Computed values

- PbCdF6 (space group P-31c): r²SCAN shifted to the HSE06 gap n∞ 1.58, optical permittivity ε_opt 2.49, n(589 nm) 1.60, optical anisotropy Δn in the long-wavelength limit 0.017, Δn at 589 nm 0.018, Abbe coefficient 35
- Hg2GaSCl2 (space group C2/m), (010) face: r²SCAN surface energy 0.10 J m⁻²
- TaNbWMo (space group Imm2): LAK (remark: doubtful: it includes the strain energy of another functional's geometry) formation energy from the elements -0.06 eV/atom
- cubic KMgF3(100) covered by cubic Fe(110), lattice match 3: r²SCAN+rVV10 (remark: this method failed a lab check: work of separation) work of separation W_sep 0.525 J m⁻²
- Li2Ni3Zn4 (space group P-3m1): r²SCAN bulk elastic modulus 113 GPa
- K5PoO6 (space group C2/m): r²SCAN saturation magnetic polarisation Js 0.054 T, spin polarization at EF -100 %
- In18.6Ga14Sn6.2O61.2 glass: r²SCAN+rVV10 (remark: a learned potential made the glass) harmonic heat capacity at 500 K 0.464 J/(g K), harmonic heat capacity at 600 K 0.479 J/(g K)
- Rb2DyP5O15 (space group Cc), (10-1) surface: r²SCAN (remark: perhaps lowered by a distortion) surface energy 0.71 J m⁻²
- Sc4Co3Rh (space group Pmmm): r²SCAN C11 212 GPa, C12 62.5 GPa, C13 58.5 GPa, C22 192 GPa, C23 77.7 GPa, C33 190 GPa
- BaPtO2 (space group Cmcm): r²SCAN O quadrupolar coupling constant CQ (absolute value) 7.60 MHz, highest O NQR frequency 2.27 MHz
- Ti4MoIr5 (space group P4/mmm): r²SCAN bandgap calculated with spin–orbit coupling (SOC) 0.00 eV
- Sn2Hg3Se2Te3 (space group R3m): PET-OMat-S (machine-learned potential) frequency of the lowest Γ-point optical mode (negative values denote imaginary frequencies) -39.09 cm^-1